Simulation summary

formula; symmetry; method; result
monoclinic AuGaSe2; Cc; r²SCAN+rVV10; "one-dimensional rms displacement of Au atoms at 0 K 0.042 angstrom; one-dimensional rms displacement of Ga atoms at 0 K 0.046 angstrom; one-dimensional rms displacement of Se atoms at 0 K 0.044 angstrom"
monoclinic LaDy3S6; P2_1/m; r2SCAN meta-GGA; "one-dimensional rms displacement of La atoms at 0 K 0.036 angstrom; one-dimensional rms displacement of Dy atoms at 0 K 0.035 angstrom; one-dimensional rms displacement of S atoms at 0 K 0.051 angstrom"
rhombohedral MgCo2SbO6; R3; r²SCAN+U; "one-dimensional rms displacement of Mg atoms at 0 K 0.049 angstrom; one-dimensional rms displacement of Co atoms at 0 K 0.036 angstrom; one-dimensional rms displacement of Sb atoms at 0 K 0.028 angstrom; one-dimensional rms displacement of O atoms at 0 K 0.051 angstrom"
beta-disodium disulfide; -; r2SCAN meta-GGA; "one-dimensional rms displacement of Na atoms at 0 K 0.073 angstrom; one-dimensional rms displacement of S atoms at 0 K 0.061 angstrom"
monoclinic Cu2ZrTeSeS; C2/m; r2SCAN meta-GGA; "one-dimensional rms displacement of Cu atoms at 0 K 0.051 angstrom; one-dimensional rms displacement of Zr atoms at 0 K 0.039 angstrom; one-dimensional rms displacement of Te atoms at 0 K 0.037 angstrom; one-dimensional rms displacement of Se atoms at 0 K 0.043 angstrom; one-dimensional rms displacement of S atoms at 0 K 0.051 angstrom"
tetragonal ordered Sn0.75Ge0.25; P-4m2; r2SCAN meta-GGA; "one-dimensional rms displacement of Sn atoms at 0 K 0.041 angstrom; one-dimensional rms displacement of Ge atoms at 0 K 0.044 angstrom"
triclinic Y3SbO7; P-1; r2SCAN meta-GGA; "one-dimensional rms displacement of Y atoms at 0 K 0.035 angstrom; one-dimensional rms displacement of Sb atoms at 0 K 0.028 angstrom; one-dimensional rms displacement of O atoms at 0 K 0.055 angstrom"
monoclinic Sr2P2S6; P2_1/c; r2SCAN meta-GGA; "one-dimensional rms displacement of Sr atoms at 0 K 0.048 angstrom; one-dimensional rms displacement of P atoms at 0 K 0.047 angstrom; one-dimensional rms displacement of S atoms at 0 K 0.057 angstrom"
TiMnRhGe; F-43m; r2SCAN meta-GGA; "one-dimensional rms displacement of Ti atoms at 0 K 0.039 angstrom; one-dimensional rms displacement of Mn atoms at 0 K 0.037 angstrom; one-dimensional rms displacement of Rh atoms at 0 K 0.032 angstrom; one-dimensional rms displacement of Ge atoms at 0 K 0.036 angstrom"
stannite Cu2CdGeTe4; -; r²SCAN+rVV10; "one-dimensional rms displacement of Cu atoms at 0 K 0.053 angstrom; one-dimensional rms displacement of Cd atoms at 0 K 0.047 angstrom; one-dimensional rms displacement of Ge atoms at 0 K 0.043 angstrom; one-dimensional rms displacement of Te atoms at 0 K 0.040 angstrom"
orthorhombic Sr3In2P4; Pnnm; r²SCAN+rVV10; "one-dimensional rms displacement of Sr atoms at 0 K 0.044 angstrom; one-dimensional rms displacement of In atoms at 0 K 0.039 angstrom; one-dimensional rms displacement of P atoms at 0 K 0.052 angstrom"
orthorhombic V3B4; Immm; r2SCAN meta-GGA; "one-dimensional rms displacement of V atoms at 0 K 0.034 angstrom; one-dimensional rms displacement of B atoms at 0 K 0.051 angstrom"
orthorhombic SrAlH5; Pbcm; r2SCAN meta-GGA; "one-dimensional rms displacement of Sr atoms at 0 K 0.046 angstrom; one-dimensional rms displacement of Al atoms at 0 K 0.054 angstrom; one-dimensional rms displacement of H atoms at 0 K 0.142 angstrom"
tetragonal CdZnSi2P4; I-4; r2SCAN meta-GGA; "one-dimensional rms displacement of Cd atoms at 0 K 0.042 angstrom; one-dimensional rms displacement of Zn atoms at 0 K 0.047 angstrom; one-dimensional rms displacement of Si atoms at 0 K 0.048 angstrom; one-dimensional rms displacement of P atoms at 0 K 0.047 angstrom"
rhombohedral CaHfN2; R-3m; r2SCAN meta-GGA; "one-dimensional rms displacement of Ca atoms at 0 K 0.043 angstrom; one-dimensional rms displacement of Hf atoms at 0 K 0.028 angstrom; one-dimensional rms displacement of N atoms at 0 K 0.053 angstrom"
orthorhombic DyCuS2; Pnma; r2SCAN meta-GGA; "one-dimensional rms displacement of Dy atoms at 0 K 0.035 angstrom; one-dimensional rms displacement of Cu atoms at 0 K 0.055 angstrom; one-dimensional rms displacement of S atoms at 0 K 0.050 angstrom"
trigonal CaLaAgF6; P3; r2SCAN meta-GGA; "one-dimensional rms displacement of Ag atoms at 0 K 0.064 angstrom; one-dimensional rms displacement of Ca atoms at 0 K 0.049 angstrom; one-dimensional rms displacement of La atoms at 0 K 0.033 angstrom; one-dimensional rms displacement of F atoms at 0 K 0.063 angstrom"
Ca3In2Si3O12 garnet; -; r2SCAN meta-GGA; "one-dimensional rms displacement of Ca atoms at 0 K 0.047 angstrom; one-dimensional rms displacement of In atoms at 0 K 0.032 angstrom; one-dimensional rms displacement of Si atoms at 0 K 0.039 angstrom; one-dimensional rms displacement of O atoms at 0 K 0.053 angstrom"
monoclinic Mg2Ta2VO8; C2/c; r²SCAN+U; "one-dimensional rms displacement of Mg atoms at 0 K 0.050 angstrom; one-dimensional rms displacement of Ta atoms at 0 K 0.028 angstrom; one-dimensional rms displacement of V atoms at 0 K 0.040 angstrom; one-dimensional rms displacement of O atoms at 0 K 0.054 angstrom"
NaSrP; P-62m; r²SCAN+rVV10; "one-dimensional rms displacement of Na atoms at 0 K 0.066 angstrom; one-dimensional rms displacement of Sr atoms at 0 K 0.045 angstrom; one-dimensional rms displacement of P atoms at 0 K 0.055 angstrom"
rock-salt zirconium mononitride; -; r2SCAN meta-GGA; "one-dimensional rms displacement of Zr atoms at 0 K 0.033 angstrom; one-dimensional rms displacement of N atoms at 0 K 0.052 angstrom"
MgZnSe2; Pna21; r²SCAN+rVV10; "one-dimensional rms displacement of Mg atoms at 0 K 0.060 angstrom; one-dimensional rms displacement of Zn atoms at 0 K 0.049 angstrom; one-dimensional rms displacement of Se atoms at 0 K 0.044 angstrom"
monoclinic PdSiSeS2; C2/m; r²SCAN+rVV10; "one-dimensional rms displacement of Pd atoms at 0 K 0.039 angstrom; one-dimensional rms displacement of Si atoms at 0 K 0.050 angstrom; one-dimensional rms displacement of Se atoms at 0 K 0.043 angstrom; one-dimensional rms displacement of S atoms at 0 K 0.053 angstrom"
tetragonal CrCoPt2; P4/mmm; r2SCAN meta-GGA; "one-dimensional rms displacement of Cr atoms at 0 K 0.040 angstrom; one-dimensional rms displacement of Co atoms at 0 K 0.040 angstrom; one-dimensional rms displacement of Pt atoms at 0 K 0.028 angstrom"